With PBE, we obtain for Ta3CN2 in Amm2, No. 38 a volume of the conventional unit cell of 141.5 Å³ and a number of formula units Z of 2. With r²SCAN+SOC, we obtain for SrPd2As4 in I4/mmm, No. 139 a unit-cell volume (14 atoms) of 324.0 Å³.